Crystal, Space group, Method, Volume of the unit cell (14 atoms) [Å³]
Mn2IrAl2B2, "Cmmm, orthorhombic", DFT-PBEsol, 143.3